Simulation summary

LuCuO2 (space group P63/mmc) by r2SCAN, with a core hole → mean O 1s core-level binding energy from core-hole calculations 529.58 eV, range of O 1s core-level binding energies across sites 0.00 eV